Calculated properties

According to r2SCAN meta-GGA, rhombohedral FeScF<sub>6</sub> (R-3, No. 148) has a ρ of 3.19 g/cc, a decomposition energy ΔE<sub>d</sub> (compound minus competing phases) of 13 meV/atom and an atomisation energy per atom of 5.17 eV atom⁻¹.
At the r²SCAN+rVV10 level, orthorhombic GdCoC<sub>2</sub> (Amm2, No. 38) shows a ρ of 8.22 g/cc, a decomposition energy ΔE<sub>d</sub> (compound minus competing phases) of 13 meV/atom, an atomisation energy per atom of 6.53 eV atom⁻¹ and a D(E<sub>F</sub>) of 0.32 per eV per atom.
According to DFT (PBE), orthorhombic BiBr<sub>2</sub>Cl (Imma, No. 74) has a ρ of 3.30 g/cc, a decomposition energy ΔE<sub>d</sub> (compound minus competing phases) of 59 meV/atom and an atomisation energy per atom of 2.48 eV atom⁻¹.
At the r²SCAN+U level, K3MoAsF5 (C2/m) shows a ρ of 3.18 g/cc and a decomposition energy ΔE<sub>d</sub> (compound minus competing phases) of 120 meV/atom.
At the r2SCAN meta-GGA level, tetragonal tricobalt boride (I-4, No. 82) shows a ρ of 8.49 g/cc, an atomisation energy per atom of 5.20 eV atom⁻¹ and a D(E<sub>F</sub>) of 0.72 per eV per atom. In the lab, Co3B (orthorhombic, Pnma) shows a density of 8.13 g/cm³.
According to r²SCAN+U, monoclinic CuMnMoO<sub>5</sub> (C2/c, No. 15) has a ρ of 4.67 g/cc.
At the r2SCAN meta-GGA level, tetragonal La<sub>2</sub>PoO<sub>2</sub> (I4/mmm, No. 139) shows a ρ of 7.44 g/cc, a decomposition energy ΔE<sub>d</sub> (compound minus competing phases) of -226 meV/atom and an atomisation energy per atom of 6.35 eV atom⁻¹.
At the r2SCAN meta-GGA level, triclinic FeReO<sub>4</sub> (P-1, No. 2) shows a ρ of 7.54 g/cc and an atomisation energy per atom of 5.45 eV atom⁻¹.
At the r²SCAN+rVV10 level, K6SiO4Br2 (F-43m) shows a ρ of 2.53 g/cc and an atomisation energy per atom of 3.85 eV atom⁻¹.
At the DFT (PBE) level, Co2DyB2 (I4/mmm, No. 139) shows a ρ of 8.50 g/cc, a decomposition energy ΔE<sub>d</sub> (compound minus competing phases) of -57 meV/atom and a D(E<sub>F</sub>) of 0.31 per eV per atom.
According to DFT (PBE), OsTa4SiB2 (I4/mcm, No. 140) has a ρ of 14.78 g/cc, a decomposition energy ΔE<sub>d</sub> (compound minus competing phases) of 35 meV/atom, an atomisation energy per atom of 7.88 eV atom⁻¹ and a D(E<sub>F</sub>) of 0.42 per eV per atom.
According to r²SCAN+rVV10, hexagonal GdBrCl (P6<sub>3</sub>mc, No. 186) has a ρ of 5.41 g/cc, a decomposition energy ΔE<sub>d</sub> (compound minus competing phases) of -4 meV/atom and an atomisation energy per atom of 4.56 eV atom⁻¹.
At the r2SCAN meta-GGA level, Zr2CuAl3 (P63/mmc) (no spin) shows a ρ of 5.37 g/cc, an atomisation energy per atom of 4.90 eV atom⁻¹ and a D(E<sub>F</sub>) of 0.739 per eV per atom.
At the r2SCAN meta-GGA level, monoclinic TaPt<sub>6</sub>Sb (P2<sub>1</sub>/m, No. 11) shows a ρ of 18.84 g/cc, a decomposition energy ΔE<sub>d</sub> (compound minus competing phases) of 112 meV/atom, an atomisation energy per atom of 6.00 eV atom⁻¹ and a D(E<sub>F</sub>) of 0.48 per eV per atom.
According to r2SCAN meta-GGA, Li2ZrWN4 (I-4) has a ρ of 5.39 g/cc, a decomposition energy ΔE<sub>d</sub> (compound minus competing phases) of 78 meV/atom and an atomisation energy per atom of 5.54 eV atom⁻¹.
At the r2SCAN meta-GGA level, monoclinic NaV<sub>2</sub>Se<sub>4</sub> (P2<sub>1</sub>/m, No. 11) shows a ρ of 4.53 g/cc, a decomposition energy ΔE<sub>d</sub> (compound minus competing phases) of 11 meV/atom, an atomisation energy per atom of 3.96 eV atom⁻¹ and a D(E<sub>F</sub>) of 0.08 per eV per atom.